PrNi2 [Fd-3m]; DFT-PBE; formation energy per atom: -0.27 eV per atom
AlBNP [P3m1]; PET-OMat-S (machine-learned potential) (remark: doubtful: it includes the strain energy of another functional's geometry); formation energy per atom: -0.07 eV per atom